First-principles data

Task: estimate the r2SCAN result for ScAg$_2$Zn (space group F$\bar{4}$3m).
Answer: colour parameter L* 74, CIELAB a* 1, CIELAB yellow-blue coordinate b* 10 and CIELAB chroma C* 10

Q: What does r2SCAN give for La2RuPd (space group Amm2)?
A: The colour parameter L* is 77, the CIELAB a* is 2, the CIELAB yellow-blue coordinate b* is 3 and the CIELAB chroma C* is 4.

Q: What does r2SCAN give for TiNb$_2$B$_6$ (space group P6/mmm)?
A: The colour parameter L* is 81, the CIELAB a* is 1, the CIELAB yellow-blue coordinate b* is 15 and the CIELAB chroma C* is 15.

Q: What does r2SCAN give for Y2Cu4ZnGe3 (space group P-4m2)?
A: The colour parameter L* is 73, the CIELAB a* is 0.00, the CIELAB yellow-blue coordinate b* is 0.00 and the CIELAB chroma C* is 0.00.

Task: estimate the r2SCAN result for Ti$_6$Sb$_2$S (space group P$\bar{6}$2m).
Answer: colour parameter L* 78, CIELAB a* 6, CIELAB yellow-blue coordinate b* 5 and CIELAB chroma C* 8

Task: estimate the r2SCAN result for Ti$_8$PdCu$_3$ (space group P4/mmm).
Answer: colour parameter L* 83, CIELAB a* -3, CIELAB yellow-blue coordinate b* 5 and CIELAB chroma C* 5

Q: What does r2SCAN give for Hf2Ni6Ga (space group P-3m1)?
A: The colour parameter L* is 82, the CIELAB a* is -1, the CIELAB yellow-blue coordinate b* is 4 and the CIELAB chroma C* is 4.

Task: estimate the r2SCAN result for Ni$_3$AuSi$_6$ (space group R$\bar{3}$m).
Answer: colour parameter L* 75, CIELAB a* 1, CIELAB yellow-blue coordinate b* 0.00 and CIELAB chroma C* 1

Task: estimate the r²SCAN+rVV10 result for BiScS$_2$ (space group P3m1).
Answer: colour parameter L* 67, CIELAB a* -7, CIELAB yellow-blue coordinate b* 5 and CIELAB chroma C* 8

Q: What does r2SCAN give for Y$_6$InP$_2$S$_3$ (space group C2/m)?
A: The colour parameter L* is 62, the CIELAB a* is 4, the CIELAB yellow-blue coordinate b* is 2 and the CIELAB chroma C* is 5.

Task: estimate the r2SCAN result for Y$_4$MgGa$_3$ (space group P4/mmm).
Answer: colour parameter L* 81, CIELAB a* 0.00, CIELAB yellow-blue coordinate b* 2 and CIELAB chroma C* 2

Task: estimate the r2SCAN result for HfZrAu4 (space group P4/mmm).
Answer: colour parameter L* 76, CIELAB a* -4, CIELAB yellow-blue coordinate b* 0.00 and CIELAB chroma C* 4

Task: estimate the r2SCAN result for Ca$_3$Zn$_2$Ge$_2$ (space group C2/m).
Answer: colour parameter L* 77, CIELAB a* -2, CIELAB yellow-blue coordinate b* 3 and CIELAB chroma C* 3

Q: What does r2SCAN give for VFe$_4$Rh (space group Cmmm)?
A: The colour parameter L* is 79, the CIELAB a* is 2, the CIELAB yellow-blue coordinate b* is -4 and the CIELAB chroma C* is 5.

Q: What does r2SCAN give for LaNi4Ge2 (space group I4/mcm)?
A: The colour parameter L* is 74, the CIELAB a* is 5, the CIELAB yellow-blue coordinate b* is 3 and the CIELAB chroma C* is 6.

Q: What does r2SCAN give for SrAu$_5$Al$_3$ (space group Cmcm)?
A: The colour parameter L* is 85, the CIELAB a* is -1, the CIELAB yellow-blue coordinate b* is 9 and the CIELAB chroma C* is 9.